tetragonal N4ScTi4 (I4/m) by r2SCAN → B_0 227 GPa
monoclinic ordered Ge0.5Si0.5 (C2/m) by r2SCAN → B_0 80 GPa
trigonal Ba3NbO9Sc2 (P-3m1) by r2SCAN → B_0 147 GPa
rhombohedral PuS (R-3m) by r2SCAN → B_0 77 GPa [experimental value: PuS (Fm-3m): bulk modulus = 119 GPa]
cubic Ga3MnSr (Pm-3m) by PBEsol → B_0 69 GPa
orthorhombic IrRhSi2Y2 (Pmc21) by r2SCAN → B_0 141 GPa
tetragonal ordered SrCu2As0.5P1.5 (P-4m2) by r2SCAN → B_0 91 GPa
orthorhombic CaGa6Zn6 (Immm) by r2SCAN → B_0 70 GPa
monoclinic BaO4Ru (P21/c) by r2SCAN → B_0 49 GPa
SrPtF6 (R-3m) by r2SCAN → B_0 66 GPa
monoclinic Te8Ti5 (C2/m) by r2SCAN → B_0 47 GPa
ZrMoC2 (R-3m) by r2SCAN → B_0 289 GPa
monoclinic S3SnTl4 (Cc) by r2SCAN+rVV10 → B_0 22 GPa
La2Ir5B4 (Fmmm) by r2SCAN → B_0 218 GPa
monoclinic C6H8AgBrN2 (P21/c) by r2SCAN+rVV10 → B_0 16 GPa
orthorhombic Ga2InSrZn (Imm2) by r2SCAN → B_0 55 GPa
rhombohedral AgCu2PdSc4 (R-3m) by r2SCAN → B_0 100 GPa
Sr2Mg2Au2SiGe3 (C2) by PBEsol → B_0 68 GPa
hexagonal AsGeMn2 (P-6m2) by r2SCAN → B_0 69 GPa
tetragonal AgBaGeNaS4 (I-4) by PBEsol → B_0 43 GPa
monoclinic C17H20O (Cc) by r2SCAN+rVV10 → B_0 11 GPa
tetragonal AlCuHg2S4 (I-4) by PET-MAD-S 1.6 (machine-learned potential) → B_0 67 GPa
La4RuZn2 (C2/m) by r2SCAN → B_0 40 GPa
tetragonal ordered CdGe0.5Si0.5N2 (I-4) by r2SCAN → B_0 178 GPa